{"compound": "ScRh6Si3P", "space_group": "P-6m2", "method": "DFT (r2SCAN)", "unit cell volume [Å³]": 153.9, "number of formula units Z": 1}